First-principles data

Within GGA-PBE, orthorhombic bismuth tantalate (BiTaO4) (space group Cmmm) is found to have a volume of the unit cell of 174.5 Å³ and a number of formula units Z of 2.
orthorhombic niobium gallium germanide NbGaGe (space group Fdd2) was studied in r²SCAN, where its unit cell volume equals 390.7 Å³ and its number of formula units Z equals 8.
Within r2SCAN+U, tetragonal manganese protactinium oxide MnPa2O6 (space group P42/mnm) is found to have a unit cell volume (Z = 2) of 262.4 Å³ and a volume per atom of 14.58 Å³.
orthorhombic rubidium cerium chloride RbCeCl4 (space group Pnma) was studied in r2SCAN+U, where its unit cell volume equals 662.9 Å³ and its number of formula units Z equals 4.
Within SevenNet-0 (machine-learned potential), tetragonal CaIrAlGa5 intermetallic (space group P4mm) is found to have a unit cell volume (8 atoms) of 154.9 Å³.
HfTi2N3 (space group P2/m) was studied in PBE+SOC, where its unit-cell volume equals 124.7 Å³ and its number of formula units Z equals 2.
tetragonal ZrTaZn6 intermetallic (space group P4/mmm) was studied in r²SCAN, where its volume of the conventional unit cell equals 124.1 Å³, its number of atoms in the cell equals 8 and its volume per atom equals 15.51 Å³.
Within r2SCAN+SOC, trigonal titanium niobium gallium nitride Ti3NbGa2N2 (space group P3m1) is found to have a unit cell volume of 105.4 Å³ and a number of formula units Z of 1.
Within r²SCAN, orthorhombic zirconium copper silicide Zr2CuSi4 (space group Cmcm) is found to have a cell volume (28 atoms) of 448.0 Å³.
Within HSE06, Pt2NiRu3 (space group R3m) is found to have a cell volume V (hexagonal axes) of 288.7 Å³, a number of atoms in the cell of 18 and a volume per atom of 16.04 Å³.
rhombohedral manganese monofluoride (MnF) (space group R-3m) was studied in HSE06, where its unit cell volume (hexagonal axes) equals 184.2 Å³ and its number of formula units Z equals 6.
Ga4Al2P4S3 (space group Imm2) was studied in r2SCANh, where its unit-cell volume (26 atoms) equals 546.3 Å³ and its volume per atom equals 21.01 Å³.
tetragonal neodymium ditelluride (NdTe2) (space group P4/nmm) was studied in HSE06, where its unit cell volume equals 183.4 Å³, its number of atoms in the cell equals 6 and its volume per atom equals 30.56 Å³.
Within GGA-PBEsol, orthorhombic tantalum chromium carbide Ta2CrC3 (space group Immm) is found to have a unit cell volume (Z = 2) of 123.9 Å³.
triclinic rubidium scandium tin fluoride RbScSn2F8 (space group P-1) was studied in r²SCAN, where its unit-cell volume (12 atoms) equals 209.9 Å³.
Within r²SCAN, orthorhombic Sr2Pt5Zn5 intermetallic (space group Pmmm) is found to have a volume of the unit cell (12 atoms) of 219.8 Å³.